- Cr5Si3 (I4/mcm): PBEsol mean energy of a set of vacancies 1.54 eV
- Al1 Co1 Fe1 (I4mm, No. 107): SevenNet-l3i5 (machine-learned potential) (remark: doubtful: it relaxed to a cell whose proportions differ from the given one's by over 8%) bulk modulus 147 GPa
- Ag2 Ba1 S1 Si1 Te3 (Cm, No. 8): r2SCAN+rVV10 energy above hull 59 meV/atom, cohesive energy 3.70 eV/atom, density 5.61 g/cm³, formation energy with spin-orbit coupling -0.697 eV/atom
- Co1 Ru2 V3 (P4/mmm, No. 123): r2SCAN mean Bader charge (V) 1.04 e, mean Bader charge (Co) -0.80 e, mean Bader charge (Ru) -1.15 e
- Ac1 Cs1 F4 (P4/mmm, No. 123): PBEsol lowest optical phonon at the zone centre (negative if imaginary) 62.97 cm⁻¹, mean electronic relative permittivity 2.400, long-wavelength refractive index (mean over directions) 1.549, birefringence (extraordinary less ordinary index) -0.011
- Ba2MnZn2P2O2 (I4/mmm), on the lattice of Ba2MnZn2As2O2: PBEsol lowest optical phonon at the zone centre (negative if imaginary) 59.96 cm⁻¹
- C1 Pd3 Pu1 (Pm-3m, No. 221): PBEsol+SOC magnetic moment 0.9 μB/atom
- As2 Ca1 Cu1 Y1 (P63mc, No. 186): r2SCAN colour CIELAB (L*) 77, colour CIELAB (a*) -4, colour CIELAB (b*) 15, colour CIELAB (C*) 16
- trilithium niobate (P2/c, No. 13): r2SCAN (remark: without LO-TO splitting) highest zone-center phonon 796 cm-1
- Zr6CuIn2 (P-62m): r2SCAN electrons per atom (filled shells, Zr 4d) 3.0, band centre from the Fermi level (filled shells, Zr 4d) -1.29 eV, electrons per atom (filled shells, Cu 3d) 9.5, band centre from the Fermi level (filled shells, Cu 3d) -3.87 eV, electrons per atom (filled shells, In 5s) 1.2, band centre from the Fermi level (filled shells, In 5s) -5.81 eV
- P4/nmm BaHBr(001) on Pmn21 Te2SO7(110), fit 3: r2SCAN+rVV10 with HSE06 band edges valence offset (film less substrate) 2.17 eV, conduction offset (film less substrate) 1.43 eV
- La1 Pt1 Y1 (P4/nmm, No. 129): r2SCAN shear modulus 10.1 GPa, Young's modulus 28.9 GPa, Poisson ratio 0.43, density 8.37 g/cm³, hydrostatic bulk modulus 64.1 GPa, universal anisotropy index 7.9
- dicalcium aluminosilicate (P21, No. 4): HSE06 calculated band gap 6.1 eV [measured: Ca2Al2SiO7 (tetragonal, P-421m): optical gap 5.74 eV (powder, host absorption edge, undoped, diffuse reflectance)]
- C5 O1 Sc12 (C2/m, No. 12): r2SCAN magnetic moment 0.1 μB/atom
- Ba2 Mn1 Te3 (Pnma, No. 62): r2SCAN+rVV10 and HSE06 strongest infrared line 105 cm-1, strongest infrared line's intensity 152 km/mol, total infrared intensity 852 km/mol, highest polar longitudinal frequency 201 cm-1
- Ir1 Li4 O6 Pd1 (C2, No. 5): r2SCAN Curie Weiss temperature 18 K
- Be3 Mg1 N4 Si1 (P42/m, No. 84): HSE06 magnetic moment 0.0 μB/atom
- P1 Si1 Te2 Y4 (P2/m, No. 10): r2SCAN+rVV10 states at the Fermi level per eV per atom of its element (Y 4d) 0.45, states at the Fermi level per eV per atom of its element (Si 3p) 0.091, states at the Fermi level per eV per atom of its element (P 3p) 0.046, states at the Fermi level per eV per atom of its element (Te 5s) 0.002, states at the Fermi level per eV per atom of its element (Te 5p) 0.067
- Tl2Ag2PaSe4 (C2/m): r2SCAN+rVV10 volume 26 Å³/atom
- Ce3 Cs4 Se8 Tl1 (R-3m, No. 166): r2SCAN+rVV10 states at the Fermi level 1.11 per eV per atom
- silver lanthanum double molybdate (I-4, No. 82), negative charge carriers (e⁻): HSE06 + spin-orbit coupling Seebeck coefficient at 600 K (doping 1e+18 per cm³) -695 μV/K, Seebeck coefficient at 600 K (doping 1e+19 per cm³) -496 μV/K, Seebeck coefficient at 600 K (doping 1e+20 per cm³) -299 μV/K, Seebeck coefficient at 600 K (doping 1e+21 per cm³) -112 μV/K
- Ca1 Cr1 O6 Te1 (P-31c, No. 163): r2SCAN mean Bader charge (Ca) 1.69 e, mean Bader charge (Cr) 2.08 e, mean Bader charge (Te) 3.41 e, mean Bader charge (O) -1.20 e
- Ba2Pd6SiSb (R-3m): r2SCAN calculated band gap 0.0 eV
- Ca2 Mg1 (Cmcm, No. 63): r2SCAN calculated band gap 0.0 eV
- O2 Y1(010) slab (C2/m, No. 12), 5.6 Å film: HISS calculated band gap 4.2 eV
- monoclinic praseodymium scandium borate: r2SCAN rms displacement along one axis at 298 K (Pr) 0.083 Å, rms displacement along one axis at 298 K (Sc) 0.070 Å, rms displacement along one axis at 298 K (B) 0.075 Å, rms displacement along one axis at 298 K (O) 0.094 Å
- H2 Hf1 Se1 (R3m, No. 160): r2SCAN shifted to the HSE06 gap calculated onset above band gap 0.17 eV, onset of direct absorption at 10 per μm 1.42 eV, direct absorption at 589 nm 28 per μm, efficiency of an ideal solar cell 0.5 μm thick by direct absorption 27.9 %
- CaCdCl4 (P2/m): r2SCAN+rVV10 electron mass within layers 0.43 m_e, electron density of states mass 0.50 m_e, effective density of conduction states at 300 K 8.8e+18 per cm³, distance to the next conduction band 1.63 eV, hole mass 3.7 m_e, hole mass within layers 6.5 m_e
- Ge2 Ti2 W1 (P4/mbm, No. 127): r2SCAN shear modulus 88.2 GPa, Young's modulus 227 GPa, Poisson ratio 0.29, density 9.12 g/cm³, hydrostatic bulk modulus 174 GPa, universal anisotropy index 1.3
- Na3Ag2SbO6 (C2/m): r2SCAN shifted to the HSE06 gap refractive index at long wavelengths 2.37, electronic permittivity 5.61, birefringence at long wavelengths 1.026, birefringence at 589 nm 5.723, onset of direct absorption at 1 per μm 2.08 eV
- Ru1 V2 (P-3m1, No. 164): HSE06 elastic constant C33 391.0 GPa, elastic constant C44 157.7 GPa, Poisson's ratio (Hill average) 0.305, longitudinal speed of sound in a polycrystal 7.053 km/s, transverse speed of sound in a polycrystal 3.733 km/s, elastic Debye temperature 528.6 K
- Hf4 N4 Ta1(101) slab (I4/m, No. 87): LDA work function 3.6 eV